Simulation summary

trigonal BaTaBiO6 (P312)
functional: DFT-HSE06
unit cell volume (9 atoms): 149.1 Å³

rhombohedral TlSbO3 (R-3)
functional: DFT-PBEsol
unit cell volume (hexagonal axes, Z = 6): 429.5 Å³

hexagonal zinc oxide (P6_3mc)
functional: DFT-PBEsol
unit cell volume (20 atoms): 235.3 Å³

zinc-blende CdTe (F-43m)
functional: bond-order (force field)
cell volume: 272.7 Å³
number of atoms in the cell: 8